At the r2SCAN level, CdTl4P4S (space group R3m) (remark: without LO-TO splitting) shows a highest zone-center phonon of 307 cm⁻¹. At the r2SCAN+rVV10 level, a RuAl (110) contact to single-layer PtSe2 (remark: the sheet didn't stay whole) shows a unrelaxed work of separation of 1.813 J/m², a spacing of 2.302 Å, a work function of the contact of 4.837 eV and a change of vacuum level on adding the sheet of 0.195 eV. According to r2SCAN, LiGaSi (space group F-43m) has a powder d of 47.3 pm/V, a largest d with pump and harmonic polarised alike of 64.6 pm/V, a refractive index of 4.167 and a Miller ratio of 0.011 pm/V. At the r2SCAN with HSE06 band edges level, interstitial Co in CoNbO4 (space group C2/m) (in equilibrium with the phases into which the crystal would decompose) (remark: further charges may be stable) shows a formation energy with Fermi level in mid gap of 1.84 eV. At the PET-OMAD-S (machine-learned potential) level, AlSbO4 (space group Cmcm) shows a volume of 11.6 Å³ per atom. According to r2SCAN+rVV10, C17H19NO3 (space group P21) has a nearest neighbours (H–O) of 0.99 Å, a nearest neighbours (H–N) of 1.03 Å, a nearest neighbours (C–H) of 1.08 Å, a nearest neighbours (C–O) of 1.28 Å and a nearest neighbours (C–C) of 1.37 Å. At the r2SCAN level, SrCdP4O12 (space group P21/c) shows a distance to the next valence band of 0.00 eV. At the r2SCAN level, Au6Zn (space group R-3m) shows a calculated band gap of 0.00 eV. At the r2SCAN+rVV10 level, Cs2CrNp2Se6 (space group C2/m) shows a cohesive energy of 4.33 eV/atom and a density of 5.83 g/cm³. At the r2SCAN+rVV10 shifted to the HSE06 gap level, C16H34N6O4S2 (space group P-1) shows a refractive index at 589 nm (at 27° from a) of 1.59, a refractive index at 589 nm (at 58° from c) of 1.72 and a refractive index at 589 nm (at 24° from b) of 1.91. According to r2SCAN + spin-orbit coupling, Mg3VBr8 (space group R-3m) has an orbital moments (spins along a, V) of -0.007 μB. At the HSE06 level, F at an interstitial site in a-O66.67Si33.33 (mean over sites) (remark: this method missed its lab check; a learned potential made the glass; HSE06 spreads holes too much in silica; only 3 of 6 sites gave a value) shows a vertical level above valence band (charge 0 to -1) of 5.06 eV and a vertical level below conduction band (charge 0 to -1) of 2.45 eV. According to r2SCAN, GaAl2P3 (space group P3m1) (+1.6% uniaxial strain along [0001], other dimensions held) has a lowest optical phonon at the zone centre (negative if imaginary) of 89.95 cm⁻¹. According to r2SCAN+U, Cu3MgFe2O8 (space group R-3m) has a magnetic moment of 0.36 μB per atom. At the r2SCAN+rVV10 level, a film of MnS (100) on CaGeN2 (100) shows a work of separation of 1.41 J/m², a shortest distance across of 1.98 Å and an interface dipole of -0.525 eV. According to r2SCAN, a (0001)-oriented surface of Ba2CaC6O6N6 (space group R-3) (terminated by Ba over C3O3N3) has a filled surface states above valence top of 0.22 eV and a tensile surface stress averaged over directions of -1.2 N/m. According to r2SCAN, V2FeRh3 (space group Cmmm) has a site moments (V) of -1.25 μB and a site moments (Fe) of 2.99 μB. According to HISS, Sn3Ge4C (space group P3m1) has a calculated band gap of 0.00 eV. According to r2SCAN+U shifted to the HSE06 gap, tavorite-type Fe(SO4)(OH) has a refractive index at long wavelengths of 1.80, an electronic permittivity of 3.25, a refractive index at 589 nm of 1.86, a birefringence at long wavelengths of 0.066, a birefringence at 589 nm of 0.080 and a Abbe number of 19. In experiments on Fe(SO4)(OH) (phase not stated), the refractive index is 1.804 (at 589 nm, middle principal value). At the r2SCAN+rVV10 level, RbMnS2 (space group Fddd) shows a formation energy of -1.14 eV per atom. According to r2SCAN, Ni replacing Te in a-O66.67Te33.33 (mean over sites, Fermi level at the valence band's top, against fcc Ni and trigonal Te) (remark: the same calculation in HSE06 failed its lab check; a learned potential made the glass) has a formation energy (charge +1) of 0.09 eV, a formation energy (charge 0) of 0.80 eV, a formation energy (charge -1) of 2.06 eV, a formation energy (charge -2) of 2.91 eV and a formation energy (charge -3) of 5.41 eV. According to r2SCAN, a (111)-oriented surface of spinel MgSc2Se4 (terminated by a half layer of Sc over Mg) has a surface energy of 0.76 J/m². At the r2SCAN+rVV10 level, Fr2CaBr2Cl2 (space group I4/mmm) shows a distance to the next valence band of 0.00 eV. At the r2SCAN level, zircon-type TbAsO4 (at 300 K) shows a median free path (heat carriers) of 49 nm, a median speed (heat carriers) of 3.1 km/s and a median lifetime (heat carriers) of 16 ps. At the r2SCAN+rVV10 level, a-La2O3–Al2O3 (52 mol% La2O3, 48 mol% Al2O3) (remark: a learned potential made the glass) shows a harmonic heat capacity (500 K) of 0.506 J/(g K) and a harmonic heat capacity (600 K) of 0.524 J/(g K). At the r2SCAN level, Au7Zn2Ga2 (space group C2/m) shows a quadrupole coupling size (Ga) of 44.0 MHz and a highest NQR line (Ga) of 22.0 MHz. According to r2SCAN+rVV10, Zn2SnSe4 (space group I-4) has an elastic constant (C11) of 62.5 GPa, an elastic constant (C12) of 37.4 GPa, an elastic constant (C13) of 31.7 GPa, an elastic constant (C33) of 62.0 GPa, an elastic constant (C44) of 32.2 GPa and an elastic constant (C66) of 38.7 GPa. At the r2SCAN level, La8CoNiRh2 (space group Cmmm) shows a reflectance (450 nm) of 43 %, a reflectance (550 nm) of 49 %, a reflectance (633 nm) of 58 % and a reflectance (650 nm) of 59 %. According to WC, Cd replacing Zn (site 1 of 5) in HgZn5S4Se2 (space group P1) (1 in 10) has a calculated widest gap near the Fermi level of 0.772 eV and a calculated gap between filled and empty levels of 0.772 eV. At the r2SCAN level, Sr2CuGaO3S (space group P4/nmm) (at 300 K) shows a median speed (heat carriers along the worst direction) of 2.8 km/s and a median lifetime (heat carriers along the worst direction) of 23 ps. At the r2SCAN+rVV10 level, Rb3Sn4Br12 (space group Im-3) shows a field gradient Vzz (Rb) of 2.80 ×10²¹ V/m², a field gradient's asymmetry (Rb) of 0.47, a quadrupole coupling size (Rb) of 9.04 MHz, a highest NQR line (Rb) of 4.68 MHz, a field gradient Vzz (Sn) of 1.57 ×10²¹ V/m² and a field gradient's asymmetry (Sn) of 0.00. At the r2SCAN+rVV10 level, C14H18I2N2P2 (space group P21) shows an electron density of states mass of 8.6 m_e, an effective density of conduction states at 300 K of 6.3e+20 per cm³, a distance to the next conduction band of 0.02 eV, a hole mass of 2.5 m_e, a hole density of states mass of 4.8 m_e and an effective density of valence states at 300 K of 2.6e+20 per cm³.